Computed values

[r2SCAN] BaMg3GeN4 [#8]: stiffness coefficient c46 = -6.8 GPa
[r2SCAN+rVV10] Ca(BC4N4)2·3H2O [#2]: stiffness coefficient c11 = 12.5 GPa, stiffness coefficient c12 = 4.8 GPa, stiffness coefficient c13 = 3.1 GPa, stiffness coefficient c22 = 18.1 GPa, stiffness coefficient c23 = 6.8 GPa, stiffness coefficient c33 = 24.4 GPa
[r2SCAN] Sc4SnAsSe2 [#10]: stiffness coefficient c44 = 63.5 GPa, stiffness coefficient c55 = 62.3 GPa, stiffness coefficient c66 = 48.8 GPa, stiffness coefficient c15 = -14.3 GPa, stiffness coefficient c25 = 15.4 GPa, stiffness coefficient c35 = 0.9 GPa
[r2SCAN] PtTiO4 [#109]: stiffness coefficient c11 = 474 GPa, stiffness coefficient c12 = 35.9 GPa, stiffness coefficient c13 = 201 GPa, stiffness coefficient c33 = 441 GPa, stiffness coefficient c44 = 105 GPa, stiffness coefficient c66 = 25.0 GPa
[r2SCAN+rVV10] MnSnS4 [P2/m]: stiffness coefficient c11 = 148 GPa, stiffness coefficient c12 = 32.8 GPa, stiffness coefficient c13 = 13.7 GPa, stiffness coefficient c22 = 143 GPa, stiffness coefficient c23 = 13.3 GPa, stiffness coefficient c33 = 29.4 GPa
[r2SCAN] Sr8PdPt2 [#12]: stiffness coefficient c44 = 10.9 GPa, stiffness coefficient c55 = 15.5 GPa, stiffness coefficient c66 = 16.1 GPa, stiffness coefficient c15 = -4.7 GPa, stiffness coefficient c25 = 2.1 GPa, stiffness coefficient c35 = 0.7 GPa
[r2SCAN+rVV10] CaInSb [#63]: stiffness coefficient c44 = 25.2 GPa, stiffness coefficient c55 = 23.5 GPa, stiffness coefficient c66 = 26.4 GPa
[r2SCAN] Ca2Pt4Si3Sb [P-4m2]: stiffness coefficient c11 = 168 GPa, stiffness coefficient c12 = 83.2 GPa, stiffness coefficient c13 = 118 GPa, stiffness coefficient c33 = 185 GPa, stiffness coefficient c44 = 37.6 GPa, stiffness coefficient c66 = 15.8 GPa